Task: estimate the PET-OMat-S (machine-learned potential) result for tetragonal TaVMn₄Ga₂ [I4/mmm, #139] (remark: doubtful: the cell and its end members may not have kept one structure).
Answer: formation energy referenced to the P4/mmm phases of TaMn₂Ga and VMn₂Ga 14.87 meV atom⁻¹